Calculated properties

We ran DFT (PBE) on monoclinic GeHf2N4 [Pm] and found that its cell volume is 211.5 Å³, its number of formula units Z is 2 and its volume per atom is 15.11 Å³. When YPt2Si2 [P4/nmm] is calculated with DFT (PBE), the cell volume is 174.7 Å³, the number of formula units Z is 2 and the volume per atom is 17.47 Å³.